DFT results

Formula  Space group  System  Functional  Remark  Result
α-Co₂Si  -  -  vdW-DF3-opt2  -  total magnetic moment per atom 0.15 μB/atom
Nb₃U  Fm3̄m  -  r2SCAN meta-GGA  -  density 11.38 g/cm³; energy relative to the most stable decomposition products 117 meV atom⁻¹; E_coh per atom 6.08 eV per atom; electronic density of states at the Fermi level N(E_F) 0.85 per eV per atom
InPt₈Y₃  R3m  -  r2SCAN meta-GGA  -  distance between nearest platinum atoms 2.67 angstrom; d_NN(Pt–In) 2.99 angstrom; d_NN(Y–Pt) 3.04 angstrom
Ba3IrO7  P4/mbm  -  r2SCAN meta-GGA  the magnetic order is undecided  max. atomic moment 0.44 μB; spontaneous magnetization 0.07 T; magnitude of the spin polarization at the Fermi level 100 %; energetic preference for ferromagnetism over the lowest-lying alternative ordering 3 meV per magnetic atom
Pd₂InCa  P4/mmm  -  mBEEF  -  cell volume per atom 19.1 Å3/atom
PdPt₃  P6₃/mmc  (0001) slab, thickness t = 9.3 Å  HSE06 hybrid DFT  -  calculated energy gap 0.00 eV
ZnTc2O8  P-3m1  -  r2SCAN+rVV10  -  average partial charge on zinc by Bader partitioning 1.54 e; average partial charge on technetium by Bader partitioning 2.65 e; average partial charge on oxygen by Bader partitioning -0.85 e
NpAuNa₂O₆  C2/m  -  r2SCAN meta-GGA  -  zz component of the Na electric-field-gradient tensor in its principal axis system -1.33 ×10²¹ V/m²; Na quadrupolar asymmetry parameter η_Q 0.58; absolute value of eQV_zz/h at the sodium nucleus 3.34 MHz; highest ν_NQR(Na) 1.76 MHz
WSnLiCs₄O₃F₉  R3m  -  r2SCAN meta-GGA  -  formation energy from the elements -2.87 eV per atom
In₅AuS₈  F4̄3m  -  r2SCAN meta-GGA  -  zz component of the Au electric-field-gradient tensor in its principal axis system 0.00 ×10²¹ V/m²
CaSr₂BaTe₄  P2/m  -  PET-OMAD-S+D3(BJ) (machine-learned potential)  without LO-TO splitting  maximum zone-center phonon frequency (no LO-TO splitting) 177 cm-1
PbSiO₃  Pm3̄m  -  B3PW91  -  lowest q = 0 optical phonon frequency ν_opt (minus sign if imaginary) 121.7 cm-1
PdCu₂Te₂Se  C2/m  -  r2SCAN meta-GGA  -  reflectivity for light of wavelength 450 nm 38 %; reflectivity for light of wavelength 550 nm 60 %; reflectivity for light of wavelength 633 nm 60 %; reflectivity for light of wavelength 650 nm 60 %
NdN  Fm3̄m  mobile holes (h⁺)  HSE06 hybrid DFT  -  S at carrier concentration 1e+18 cm⁻³ and T = 900 K -33 μV K⁻¹; S at carrier concentration 1e+19 cm⁻³ and T = 900 K 388 μV K⁻¹; S at carrier concentration 1e+20 cm⁻³ and T = 900 K 346 μV K⁻¹; S at carrier concentration 1e+21 cm⁻³ and T = 900 K 181 μV K⁻¹
Hf2ZrO  Cc  -  the RPA on formation and cohesion (on r2SCAN's orbitals)  from hcp Zr  formation energy from exact exchange plus RPA correlation (EXX+RPA) -1.44 eV per atom
In₅Cl₉  R3̄c  -  r2SCAN+rVV10  -  In 5s electron count per atom (filled states) 1.5; centroid of the occupied In 5s PDOS (E_VBM = 0) -2.30 eV; In 5p electron count per atom (filled states) 1.0; Cl 3p electron count per atom (filled states) 5.4; centroid of the occupied Cl 3p PDOS (E_VBM = 0) -2.05 eV
Cu2CdGeSeS3  Cm  (010) surface, ending in CuS over CdGeSeS  r2SCAN meta-GGA  -  surface energy per unit area 0.60 J/m^2
LiBrF₄  C2/c  -  r2SCAN meta-GGA  -  m*_DOS (electrons) 2.1 mₑ; conduction band effective density of states N_c at room temperature 7.6e+19 per cm³; energy separation to the next conduction band 0.18 eV; m_h 12 mₑ; m_dh* 9.5 mₑ; N_v at room temperature 7.3e+20 per cm³
Ba2GeSb4S10  P42/mbc  Sn on Sb's site, site 8h at 0.13 0.41 0, in the growth that favours it most  r2SCAN+rVV10 with HSE06 band edges  further charges may be stable  defect formation energy E^f for a mid-gap Fermi level 0.31 eV
KTlHgSnTe4  I222  -  DFT-LDA  -  hole effective mass (harmonic mean over directions) 0.732 mₑ
Ca₂NBr  R3̄m  -  r2SCAN meta-GGA  -  hole effective mass in the ab plane 4.4 mₑ; hole effective mass along the c axis 24 mₑ
orthorhombic PdSe2  Pbca  -  r2SCAN+rVV10  -  electronic DOS at the Fermi energy 0.042 per eV per atom
Fe₉(OH)₂₇·5H₂O  P1  element: Fe  PBEsol+U+V (U and V by linear response)  -  largest magnetic moment on any atom calculated with PBEsol+U+V 3.98 μB
RhLaGe  C2/m  (010) slab, thickness t = 8.8 Å  r2SCAN+SOC  -  density of states within about 0.2 eV of the Fermi energy 0.734 states/eV per atom